DFT results

1. ordered Cs$_{2}$SnCl$_{2}$I$_{0.5}$Br$_{1.5}$ in Amm2, no. 38: r2SCAN meta-GGA unit cell volume (28 atoms) 1144 Å³, volume per atom 40.85 Å³
2. CdInGaTe4 in I-4: PET-OMat-S (machine-learned potential) unit cell volume (14 atoms) 494.1 Å³
3. hafnium germanide Hf$_{2}$Ge in I4/mcm, no. 140: r2SCAN+rVV10 unit cell volume 228.1 Å³, number of atoms in the cell 12, volume per atom 19.01 Å³
4. magnesium vanadium aluminum carbide MgV$_{4}$AlC$_{2}$ in P$\bar{6}$m2, no. 187: MACE-MPA-0 (machine-learned potential) unit cell volume 101.5 Å³, number of atoms in the cell 8
5. IrAuCu2 in R3m: HISS unit cell volume (hexagonal axes) 167.3 Å³, number of atoms in the cell 12
6. Sc2Al in P63/mmc: PET-OMAD-S (machine-learned potential) unit cell volume 123.9 Å³, number of atoms in the cell 6
7. Sn2PbSi in P-4m2: DFT (PBEsol) unit cell volume 127.4 Å³, number of formula units Z 1
8. Ta$_{6}$Nb$_{6}$Pd$_{3}$Pt intermetallic in R3, no. 146: MACE-MPA-0 (machine-learned potential) unit cell volume (hexagonal axes) 830.9 Å³, number of atoms in the cell 48
9. ordered Zr$_{0.5}$Ti$_{1.5}$BiP in P3m1, no. 156: DFT-LDA unit cell volume (8 atoms) 148.3 Å³, volume per atom 18.54 Å³
10. Tm$_{3}$Pt intermetallic in Pm$\bar{3}$m, no. 221: DFT (PBE) unit cell volume (Z = 1) 95.48 Å³
11. MgBe$_{2}$Hg$_{9}$S$_{6}$Te$_{6}$ in Cm, no. 8: r2SCAN meta-GGA unit cell volume 1351 Å³, number of formula units Z 2
12. Zr$_{3}$Ir$_{2}$PdAl$_{3}$ intermetallic in P$\bar{6}$2m, no. 189: OFR2 unit cell volume (9 atoms) 154.4 Å³
13. holmium cobalt nickel antimonide HoCoNiSb$_{2}$ in P4/nmm, no. 129: DFT (PBE) unit cell volume (10 atoms) 193.2 Å³
14. yttrium oxychloride (YOCl) in P4/nmm, no. 129: MACE-MPA-0 (machine-learned potential) unit cell volume (Z = 2) 101.3 Å³
15. Ti$_{2}$O$_{2}$(BO$_{3}$) in Cmcm, no. 63: r2SCAN meta-GGA unit cell volume (32 atoms) 330.9 Å³, volume per atom 10.34 Å³
16. NbRu$_{2}$Zn intermetallic in Fm$\bar{3}$m, no. 225: DFT (PBEsol) unit cell volume (Z = 4) 228.3 Å³